First-principles data

When K₂PoI₆ [I4/m, #87] is calculated with PBEsol (remark: doubtful), the direction-averaged hole mass m_h (harmonic mean) is 0.671 m_0.
When Ti3Rh4Au [R-3m] is calculated with r2SCAN, the nearest-neighbour Ti–Rh distance is 2.44 Å and the nearest-neighbour Rh–Au distance is 2.78 Å.
We ran r2SCAN on Zr4RhGe [I422] and found that its avg. Bader vol. (Zr) is 18.5 Å3, its avg. Bader vol. (Rh) is 22.9 Å3 and its avg. Bader vol. (Ge) is 21.9 Å3.
When LaTh₂GeSi₄(010) surface [Amm2, #38] is calculated with RPBE, the RPBE E_ads(N₂, molecular) is -0.31 eV.
When fergusonite gadolinium orthotantalate(110) surface [C2/c, #15] (9.6 Å thin film) is calculated with HSE06, the calculated bandgap energy is 5.09 eV.
When Ca₂YWO₆ [P2₁/c, #14] is calculated with r2SCAN+U, the volume is 13.0 Å³/atom.
When VRuCoGa [F4̄3m, #216] is calculated with N12, the volume is 12.5 Å³/atom.
We ran r2SCAN on Ca2Pd4GaGe3 [P-4m2] (remark: metallic, and in good metals electrons carry most of the heat) and found that its K/G is 3.94, its longitudinal sound velocity is 4.35 km/s, its transverse wave speed c_T is 1.90 km/s, its average sound velocity is 2.14 km/s, its θ_D is 240 K and its lower limit of lattice thermal conductivity is 0.64 W/(m·K).